First-principles data

triclinic NiTa₂Te₂O₁₀ (space group P1̄) by r2SCAN+U shifted to the HSE06 gap → 589 nm refractive index along an indicatrix axis inclined at 20° to a 2.13, principal refractive index at 589 nm (axis inclined 42° to c) 2.23, index of refraction at 38° to the b-axis for a wavelength of 589 nm 2.31
triclinic SrSb₂F₁₂ (space group P1̄) by r2SCAN+rVV10 → C44 22.1 GPa, C55 15.8 GPa, C66 19.2 GPa, C14 -5.3 GPa, C15 5.3 GPa, C16 -3.5 GPa